Pd<sub>2</sub>TiIn in Fm-3m by r²SCAN → crystal density 9.51 g/cm3, decomposition energy ΔE<sub>d</sub> (compound minus competing phases) -26 meV atom⁻¹, cohesive energy per atom 4.44 eV/atom, density of states at the Fermi level 0.84 per eV per atom
RbGa<sub>3</sub>S<sub>5</sub> in P2<sub>1</sub> by r²SCAN → crystal density 3.47 g/cm3, decomposition energy ΔE<sub>d</sub> (compound minus competing phases) 32 meV atom⁻¹, cohesive energy per atom 3.67 eV/atom
Ni<sub>4</sub>MnO<sub>8</sub> in C2/m by r²SCAN → crystal density 5.36 g/cm3, cohesive energy per atom 4.61 eV/atom, density of states at the Fermi level 0.02 per eV per atom
CsMgP in P4/nmm by GGA-PBE → crystal density 3.42 g/cm3, decomposition energy ΔE<sub>d</sub> (compound minus competing phases) -115 meV atom⁻¹, cohesive energy per atom 2.54 eV/atom
LaV3O9 in P21/m by r²SCAN → crystal density 4.19 g/cm3, decomposition energy ΔE<sub>d</sub> (compound minus competing phases) 14 meV atom⁻¹, cohesive energy per atom 6.18 eV/atom
silver metaborate in I-42d by r²SCAN → crystal density 6.78 g/cm3, decomposition energy ΔE<sub>d</sub> (compound minus competing phases) 133 meV atom⁻¹, cohesive energy per atom 5.24 eV/atom
CsInBr<sub>3</sub> in I4/m by r²SCAN+rVV10 → crystal density 4.38 g/cm3, decomposition energy ΔE<sub>d</sub> (compound minus competing phases) 16 meV atom⁻¹, cohesive energy per atom 2.99 eV/atom
Rb<sub>2</sub>KInCl<sub>6</sub> in Fm-3m by r²SCAN+rVV10 → crystal density 2.85 g/cm3, decomposition energy ΔE<sub>d</sub> (compound minus competing phases) 46 meV atom⁻¹, cohesive energy per atom 3.29 eV/atom
ThCuPO in P4/nmm by r²SCAN+rVV10 → crystal density 9.13 g/cm3, decomposition energy ΔE<sub>d</sub> (compound minus competing phases) -54 meV atom⁻¹, cohesive energy per atom 6.43 eV/atom, density of states at the Fermi level 0.04 per eV per atom
PbCdSe<sub>2</sub> in Pnma by r²SCAN+rVV10 → crystal density 6.85 g/cm3, decomposition energy ΔE<sub>d</sub> (compound minus competing phases) 55 meV atom⁻¹, cohesive energy per atom 3.10 eV/atom
aluminum hydroxide in Cc by r²SCAN+D4 → crystal density 2.77 g/cm3; vs lab value: Al(OH)3 (gibbsite, P21/c): density 2.4 g/cm³ (average for mineral)
lead sulfide in P2<sub>1</sub>3 by r²SCAN+rVV10 → crystal density 6.65 g/cm3, decomposition energy ΔE<sub>d</sub> (compound minus competing phases) 252 meV atom⁻¹, cohesive energy per atom 3.51 eV/atom; vs lab value: PbS (Fm-3m): cohesive energy 574.2 kJ/mol (standard enthalpy of atomisation at 298 K); PbS (cubic, Fm-3m): density 7500 kg/m³ (299 K)